{"compound": "MnAu8Cu2", "space_group": "C2/m", "system": "-1.5% biaxial strain in the (100) plane", "method": "PBEsol+DMFT", "largest long-lived d-shell local moment in the paramagnetic state [μ_B]": 3.819, "max. instantaneous d moment [μ_B]": 3.908}
{"compound": "Zr2TiS2Se4", "space_group": "P3m1", "system": "ε_biax = +1% in the (0001) plane", "method": "PBEsol+DMFT", "largest long-lived d-shell local moment in the paramagnetic state [μ_B]": 0.000, "max. instantaneous d moment [μ_B]": 1.440}
{"compound": "Hf2TiS3Se3", "space_group": "P3m1", "method": "PBEsol+DMFT", "largest long-lived d-shell local moment in the paramagnetic state [μ_B]": 0.000, "max. instantaneous d moment [μ_B]": 1.432}
{"compound": "V10Mo", "space_group": "C2/m", "system": "(100) surface plane, film thickness 10.6 Å", "method": "PBEsol+DMFT", "largest long-lived d-shell local moment in the paramagnetic state [μ_B]": 0.642, "max. instantaneous d moment [μ_B]": 2.127, "QP mass enhancement": 1.407}
{"compound": "MnBiSe2Br", "space_group": "Pnma", "method": "PBEsol+DMFT", "remark": "not the ground state", "largest long-lived d-shell local moment in the paramagnetic state [μ_B]": 4.841, "max. instantaneous d moment [μ_B]": 4.857}
{"compound": "TiSiP", "space_group": "P4/nmm", "method": "PBEsol+DMFT", "largest long-lived d-shell local moment in the paramagnetic state [μ_B]": 0.002, "max. instantaneous d moment [μ_B]": 1.601, "QP mass enhancement": 1.072}
{"compound": "ZrScRh10", "space_group": "C2/m", "method": "PBEsol+DMFT", "largest long-lived d-shell local moment in the paramagnetic state [μ_B]": 0.147, "max. instantaneous d moment [μ_B]": 1.292, "QP mass enhancement": 1.211}
{"compound": "NaZr2VF11", "space_group": "C2/m", "method": "PBEsol+DMFT", "largest long-lived d-shell local moment in the paramagnetic state [μ_B]": 2.964, "max. instantaneous d moment [μ_B]": 3.005}
{"compound": "ZrNi2Sb2", "space_group": "I4/mmm", "method": "PBEsol+DMFT", "largest long-lived d-shell local moment in the paramagnetic state [μ_B]": 0.044, "max. instantaneous d moment [μ_B]": 0.935, "QP mass enhancement": 1.163}
{"compound": "CuFeBi", "space_group": "P4/nmm", "method": "PBEsol+DMFT", "largest long-lived d-shell local moment in the paramagnetic state [μ_B]": 2.001, "max. instantaneous d moment [μ_B]": 2.415}
{"compound": "hexagonal close-packed Ru", "system": "ε_biax = -0.8% in the (0001) plane", "method": "PBEsol+DMFT", "largest long-lived d-shell local moment in the paramagnetic state [μ_B]": 0.092, "max. instantaneous d moment [μ_B]": 1.581, "QP mass enhancement": 1.180}
{"compound": "NbAuAl2", "space_group": "P4/mmm", "system": "in the NbRhAl2 lattice", "method": "PBEsol+DMFT", "largest long-lived d-shell local moment in the paramagnetic state [μ_B]": 0.059, "max. instantaneous d moment [μ_B]": 1.705, "QP mass enhancement": 1.073}
{"compound": "Fe4InGa", "space_group": "P-3m1", "system": "1 + 1 superlattice", "method": "PBEsol+DMFT", "largest long-lived d-shell local moment in the paramagnetic state [μ_B]": 1.906, "max. instantaneous d moment [μ_B]": 2.369}
{"compound": "Fe5Pt2", "space_group": "C2/m", "system": "in the Fe5Co2 lattice", "method": "PBEsol+DMFT", "largest long-lived d-shell local moment in the paramagnetic state [μ_B]": 1.996, "max. instantaneous d moment [μ_B]": 2.422}
{"compound": "Co4Rh", "space_group": "I4/m", "system": "+1% biaxial strain in the (001) plane", "method": "PBEsol+DMFT", "largest long-lived d-shell local moment in the paramagnetic state [μ_B]": 0.876, "max. instantaneous d moment [μ_B]": 1.677, "QP mass enhancement": 2.381}
{"compound": "FeNi5", "space_group": "Cmmm", "system": "on the lattice of FePd5", "method": "PBEsol+DMFT", "largest long-lived d-shell local moment in the paramagnetic state [μ_B]": 2.870, "max. instantaneous d moment [μ_B]": 2.990}